Simulation summary

Crystal; Symmetry; Functional; Remark; Result
Mg3Rh6Ga2Bi; I4/mmm; DFT (r2SCAN); -; total magnetic moment per formula unit 0.00 μB
baddeleyite-type TiO2; P21/c; DFT (r2SCAN); -; magnetic moment 0.00 μB per formula unit
K4CoMo3O12; P-1; r2SCAN+U; -; total magnetization 0.00 μB per formula unit
Heusler GaMnCo2; -; vdW-DF-cx; -; total spin moment 4.07 μB per formula unit
cubic Al2Hf; Fd-3m, no. 227; DFT (r2SCAN); -; total spin moment per formula unit 0.00 μB
ErZrOs2; P4/mmm; DFT-PBEsol; 4f moments left out; magnetic moment 0.00 μB per formula unit
tetragonal Tc8Sr7O24; P-4m2, no. 115; DFT (r2SCAN); -; total magnetization 0.00 μB per formula unit
MnFeNiO4; Imma; DFT-PBE; -; magnetic moment 1.00 μB/formula unit
rhombohedral AmRbPo2; R-3m, no. 166; r2SCAN+rVV10; -; total spin moment 0.00 μB/formula unit
tetragonal NiMnAl2; P4/mmm, no. 123; DFT-PBE; -; magnetic moment 2.15 μB/formula unit
trigonal AlAuS2; P3m1, no. 156; hybrid DFT (HSE06); -; total magnetic moment per formula unit 0.00 μB
monoclinic CrCoCs2S4; C2, no. 5; DFT (r2SCAN); -; magnetic moment 0.00 μB/formula unit
tetragonal Cu3Hf2Li3; P4/mmm, no. 123; DFT (r2SCAN); -; total spin moment per formula unit 1.1 μB
orthorhombic VLa3O6; Cmc2_1, no. 36; r2SCAN+U; the magnetic order is undecided; magnetic moment 2.0 μB/formula unit
tetragonal CuCoMn2Sb2; P-4m2, no. 115; DFT-PBEsol; -; magnetic moment 8.00 μB/formula unit
CdTiVO4; Cm; WC; another spin order may be lower; total magnetization 2.44 μB per formula unit
orthorhombic Si2Te; Cmcm, no. 63; r2SCAN+rVV10; -; total magnetization 0.00 μB per formula unit
antiperovskite Mn4N; -; DFT (r2SCAN); -; magnetic moment per formula unit 14.04 μB
tetragonal Ni5Co; P4/mmm, no. 123; hybrid DFT (HSE06); -; magnetic moment per formula unit 5.9 μB
tetragonal AlSnCo2Ir2Hf2; P-4m2, no. 115; MS0; another spin order may be lower; total magnetic moment 3.00 μB per formula unit
Mn3AlAs3; Cm; r2SCAN+rVV10; -; total magnetization 0.00 μB per formula unit
monoclinic Ga3CsTe4; P2/m, no. 10; r2SCAN+rVV10; -; net magnetisation per formula unit 0.00 μB
tetragonal FeCsF4; P4/mmm, no. 123; DFT-PBE; -; net magnetic moment 0.00 μB per formula unit
monoclinic TaDyO4; P2/c, no. 13; DFT (r2SCAN); not the ground state; total spin moment 5.00 μB per formula unit